Calculated properties

SrCdOTe (P63mc) by r²SCAN+D3(BJ)-ATM -> m_h* (harmonic average over directions) 0.356 mₑ
Mg2ZrO4 (C2/m) by MVS -> m_h* (harmonic average over directions) 0.998 mₑ